formula, symmetry, system, functional, remark, result
HfZrO4, Pc, "Ga on Hf's site next to Ti on Hf's site, an ordered alloy", PBE0, the host may rearrange around Ga_Hf–Ti_Hf(+1), donor level (1+/0) above Ev 1.01 eV
ZrCuNaTe3, "Pnma, no. 62", -, r2SCAN+rVV10, -, ΔE_hull 0.0 meV/atom; cohesive energy (E_coh) 4.00 eV atom⁻¹; theoretical density 5.76 g/cm³; formation enthalpy with spin-orbit coupling -0.862 eV atom⁻¹
La3As2Bi, P-3m1, -, HSEsol, without LO-TO splitting, highest-frequency Γ mode without LO–TO splitting 178 1/cm
Ga6InP3As4, "R3m, no. 160", +1% (0001) biaxial strain, HSE, -, calculated band gap Eg 1.44 eV